DFT results

formula, space group, case, functional, result
benitoite-type BaTiSi3O9(11-20)/orthorhombic SiSe2(100) heterojunction, -, -, r2SCAN+rVV10 with HSE06 band edges, valence band step from SiSe2 to BaTiSi3O9 -2.46 eV; conduction band step from SiSe2 to BaTiSi3O9 -0.0525 eV
Ca1 Ge2 Pd1 Pt1, I-4m2, -, PBEsol+DMFT, maximum PM-phase persistent d-shell moment 0.014 μB; largest instantaneous d-shell moment m_inst 0.701 μB; quasiparticle mass enhancement 1/Z 1.006
Mg2 Pd6 Te1, P-62m, -, r²SCAN, "Drude plasma energy ħΩ_p 4.27 eV; root-mean-square Fermi velocity 6.48 ×10⁵ m/s; λ × ρ0 18.1 ×10⁻¹⁶ Ω m²; min. plasma freq. 3.77 eV; ωp,max 5.12 eV; resistivity–mean free path product along the best axis 12.3 ×10⁻¹⁶ Ω m²"
Cs3 H8 Hg2 K1, P-3m1, -, r2SCAN + spin-orbit coupling, SOC-corrected r2SCAN band gap 3.66 eV
Cl7 Np1 Rb3, Cm, -, r2SCAN+rVV10, absolute local spin moment on Np including SOC 2.73 μB; net spin magnetisation including spin-orbit coupling 2.87 μB per formula unit
SiS2, P21/c, at 300 K, r2SCAN+rVV10, "median phonon group velocity (heat-carrying modes, minimum-κ direction) 1.4 km s⁻¹; τ_median of heat carriers along the axis of smallest κ 13 ps"
Ge1 Ni7, Fm-3m, "(001) plane strained biaxially by +3.6%, remaining dimensions unchanged", optB88-vdW, electronic DOS in a window of about ±0.2 eV centered on the Fermi energy 1.392 states/eV per atom; spin polarization near the Fermi level -64.40 %; highest spin moment of any atom 0.553 μB
rhombohedral MgB9N(0001)/cubic Ge(100) heterojunction, -, -, r2SCAN+rVV10 with HSE06 band edges, valence band step from Ge to MgB9N -1.14 eV; conduction band step from Ge to MgB9N 0.543 eV